Simulation summary

Q: What does a search for surface states (r2SCAN) give for LiNbO3-type ZnTiO3 (remark: a learned potential puts a cut that couldn't be used 0.18 J/m² lower)?
A: The calculated surface E_g with a semi-local functional is 2.85 eV.

Q: What does a search for surface states (r2SCAN+rVV10, from the crystal's gap and with no slab) give for Sn2Se5 [P1, no. 1] (remark: with no slab calculated)?
A: The calculated surface E_g with a semi-local functional is 0.00 eV.